Simulation summary

Calculations on tetragonal copper(II) gallate in I4$_{1}$/amd with r2SCAN+U yield a unit cell volume of 285.9 Å³ and a number of formula units Z of 4.
Calculations on trigonal Li$_{5}$N$_{2}$Ni in P$\bar{3}$m1 with PBE yield a unit cell volume (Z = 1) of 87.76 Å³.
Calculations on orthorhombic Mo$_{3}$S$_{8}$Sn in Imm2 with PBE+D3(BJ) yield a unit cell volume of 444.6 Å³ and a number of formula units Z of 2.
With PBEsol, we obtain for cubic Ag$_{2}$AuMg in Fm$\bar{3}$m a unit cell volume of 272.2 Å³ and a number of atoms in the cell of 16.
With PBE, we obtain for hcp iron in P6$_{3}$/mmc a unit cell volume (2 atoms) of 20.56 Å³.
With r2SCAN, we obtain for cubic Co$_{3}$Sn$_{7}$ in Im$\bar{3}$m a unit cell volume of 770.4 Å³ and a number of formula units Z of 4.
With rVV10, we obtain for orthorhombic Al$_{4}$CuPtRh$_{2}$ in C222 a unit cell volume of 228.0 Å³ and a number of formula units Z of 2.
With r2SCAN, we obtain for Nb4VRu in Cmmm a unit cell volume (Z = 2) of 196.6 Å³.
Calculations on orthorhombic GeSi$_{5}$Sn$_{2}$ in Cmm2 with r2SCAN yield a unit cell volume (16 atoms) of 379.3 Å³.
Calculations on L12 Ni$_{3}$Pt in Pm$\bar{3}$m with PET-OMat-S (machine-learned potential) yield a unit cell volume of 48.44 Å³, a number of formula units Z of 1 and a volume per atom of 12.11 Å³.
Calculations on orthorhombic As$_{4}$Ga$_{6}$NP in Pmm2 with PBEsol yield a unit cell volume of 240.3 Å³ and a number of atoms in the cell of 12.
With r2SCAN+rVV10+SOC, we obtain for monoclinic Ag$_{4}$HfSTe$_{3}$ in Cm a unit cell volume of 500.1 Å³ and a number of atoms in the cell of 18.